{"compound": "PdCuZnGa", "space_group": "F4̄3m", "method": "r²SCAN", "mean Bader charge on palladium atoms [e]": -0.71, "mean Bader charge on copper atoms [e]": -0.04, "mean Bader charge on zinc atoms [e]": 0.39, "mean Bader charge on gallium atoms [e]": 0.37}
{"compound": "MgAl2O4", "space_group": "Cmcm", "system": "Cr on Mg's site, in the growth that favours it most", "method": "r²SCAN with HSE06 band edges", "defect formation energy of the +2 charge state for EF at the valence band edge [eV]": -3.71, "defect formation energy of the +1 charge state for EF at the valence band edge [eV]": -2.58, "defect formation energy of the 0 charge state for EF at the valence band edge [eV]": 1.26, "defect formation energy of the -1 charge state for EF at the valence band edge [eV]": 7.90}
{"compound": "LaIr₂Ga₃", "space_group": "Cmcm", "method": "r²SCAN", "mean atomic volume [Å³/atom]": 18}
{"compound": "a-Si₂₀.₉Mg₁₈.₆O₆₀.₅", "method": "HSE", "remark": "a learned potential made the glass", "theoretical energy gap including band tails [eV]": 5.421}
{"compound": "MoF₃", "space_group": "R32", "system": "temperature: 300", "method": "Boltzmann equation in r²SCAN+U", "mode-averaged phonon linewidth normalized by frequency at 300 K in r2SCAN with a Hubbard U correction [%]": 2.0, "wave-like tunneling fraction of the lattice thermal conductivity at 300 K from the Boltzmann transport equation with r2SCAN+U [%]": 3.88}
{"compound": "Ga₂O₃", "space_group": "Pbcn", "system": "(100)-oriented surface, 7.4 Å slab", "method": "HSE", "theoretical minimum vertical band gap [eV]": 4.217, "measured": "bulk Ga2O3 (β, C2/m): smallest direct gap = 4.9 eV (ARPES)"}
{"compound": "kiddcreekite (Cu₆SnWS₈)", "system": "Sb replacing Sn (SbSn)", "method": "r²SCAN with HSE06 band edges", "zero-phonon energy for hole capture at a centre of charge 0 [eV]": 0.98, "E_rel (h⁺ capture at q = 0) [eV]": 0.24, "average phonon energy ⟨ħω⟩ for hole trapping at a defect of charge 0 [meV]": 30, "lower-bound Huang-Rhys factor for capture of a hole by the defect with charge 0": 7.9, "classical barrier height Eb for nonradiative h⁺ capture at q = 0 [eV]": 0.59, "emission peak energy for radiative hole capture in charge state 0 [eV]": 0.75}
{"compound": "Sr₄N₂HBr", "space_group": "R3̄m", "method": "MS1", "me* [m_e]": 0.82}
{"compound": "MgCoMnF₆", "space_group": "P3̄1c", "method": "r²SCAN+U", "principal component of the electric field gradient at the magnesium site [×10²¹ V/m²]": 0.48, "EFG asymmetry parameter η at the Mg site": 0.00, "absolute value of the nuclear quadrupole coupling constant of magnesium [MHz]": 2.29, "highest ν_NQR(Mg) [MHz]": 0.688, "principal component of the electric field gradient at the cobalt site [×10²¹ V/m²]": 9.74, "EFG asymmetry parameter η at the Co site": 0.00}
{"compound": "TlRhCl₆", "space_group": "C2", "method": "r²SCAN+rVV10", "mean Bader charge on thallium atoms [e]": 1.33, "mean Bader charge on rhodium atoms [e]": 1.04, "mean Bader charge on chlorine atoms [e]": -0.40}
{"compound": "CaLaNiCu", "space_group": "Amm2", "system": "[001] axis strained uniaxially by -4.5%", "method": "HSE", "theoretical band gap [eV]": 0.0}
{"compound": "Sr₂Bi₂O₂S₃", "space_group": "C2/m", "method": "r²SCAN", "vibrational free energy F_vib at T = 50 K [meV/atom]": 35, "vibrational free energy F_vib at T = 100 K [meV/atom]": 30, "vibrational free energy F_vib at T = 200 K [meV/atom]": 10, "vibrational free energy F_vib at T = 298 K [meV/atom]": -20, "vibrational free energy F_vib at T = 600 K [meV/atom]": -155, "vibrational free energy F_vib at T = 1000 K [meV/atom]": -393}
{"compound": "USiSe", "space_group": "I4/mmm", "method": "HSE", "theoretical band gap [eV]": 0.0}
{"compound": "HoPdSn", "space_group": "Pnma", "method": "r²SCAN", "abs. cross section per particle volume (small sphere in water, 400–700 nm) [μm²/μm³]": 18, "abs. cross section per particle volume (small sphere in water, 700–1350 nm) [μm²/μm³]": 7.4}
{"compound": "Mg₃Cd₃Se₅Te", "space_group": "P3m1", "method": "GGA-PBEsol", "me* [m_e]": 0.11}
{"compound": "K₂SrNb₆Cl₁₈", "space_group": "R3̄", "system": "(011̄2)-oriented surface, outermost layer Cl, subsurface K, 2 Cl and Nb, from the bulk band edges", "method": "r²SCAN", "surface ionisation energy [eV]": 5.0}